{"compound": "ZrPdGe", "space_group": "P2₁/m, No. 11", "method": "PBEsol", "density of states within about 0.4 eV of the Fermi level [states/eV per atom]": 0.359}
{"compound": "MoWPt4Si6", "space_group": "Pm", "method": "PBEsol", "density of states within about 0.4 eV of the Fermi level [states/eV per atom]": 0.213, "energy of mixing from MoPt2Si3 and WPt2Si3 in the Pmc21 structure [meV/atom]": -0.533}
{"compound": "BaIrP", "space_group": "P2₁3, No. 198", "system": "B on the P site (B_P), 1/8 substitution", "method": "HISS", "density of states within about 0.4 eV of the Fermi level [states/eV per atom]": 0.350}
{"compound": "NiCuSn6", "space_group": "R-3", "system": "Pd substituting for Ni, 1 in 4", "method": "r²SCAN+SOC", "density of states within about 0.4 eV of the Fermi level [states/eV per atom]": 0.419}
{"compound": "CrPt9Ga2", "space_group": "P4/mmm", "method": "r2SCAN", "density of states within about 0.4 eV of the Fermi level [states/eV per atom]": 0.770, "spin polarisation near the Fermi level [%]": 30.69, "largest spin moment on one atom [μB]": 3.152}
{"compound": "Zr₈CO₃", "space_group": "C2/m, No. 12", "system": "neutral Zr vacancy (V_Zr) (site 1 of 3), 36-site supercell", "method": "r²SCAN+SOC", "density of states within about 0.4 eV of the Fermi level [states/eV per atom]": 0.587}
{"compound": "PtZn₃", "space_group": "Pmmn, No. 59", "method": "r²SCAN+rVV10", "density of states within about 0.4 eV of the Fermi level [states/eV per atom]": 0.258}
{"compound": "Ba₂YAuO₆", "space_group": "P4/mmm, No. 123", "system": "P4/mmm ordering, 33% unlike pairs", "method": "r²SCAN+D3(BJ)-ATM", "density of states within about 0.4 eV of the Fermi level [states/eV per atom]": 0.739, "energy relative to the Fm-3m order [meV/atom]": 184.4}
{"compound": "TaTiCo2", "space_group": "Pmmm", "system": "Pmmm order", "method": "PBEsol", "remark": "doubtful", "density of states within about 0.4 eV of the Fermi level [states/eV per atom]": 1.133, "spin polarisation near the Fermi level [%]": 8.37, "largest spin moment on one atom [μB]": 0.821}
{"compound": "MgAgSn", "space_group": "I4/mmm, No. 139", "system": "neutral Mg vacancy (V_Mg), 30-site supercell", "method": "r2SCAN", "density of states within about 0.4 eV of the Fermi level [states/eV per atom]": 0.344}
{"compound": "Ca₂Rh₃Zn", "space_group": "R3̄m, No. 166", "method": "HSE06", "density of states within about 0.4 eV of the Fermi level [states/eV per atom]": 0.427}
{"compound": "Mo₄Al₃", "space_group": "I4/mmm, No. 139", "system": "neutral Mo vacancy (V_Mo) (next to 5 Al and 9 Mo), 35-site supercell", "method": "r²SCAN-L", "density of states within about 0.4 eV of the Fermi level [states/eV per atom]": 0.500}